Calculated properties

| Crystal | Symmetry | Functional | Result |
|---|---|---|---|
| spinel magnesium thioaluminate | - | PW91 | conventional cell volume 1073 Å³; number of formula units Z 8 |
| ordered In0.6Al0.4As | #44 | SevenNet-0 (machine-learned potential) | unit cell volume 539.9 Å³; number of atoms in the cell 20 |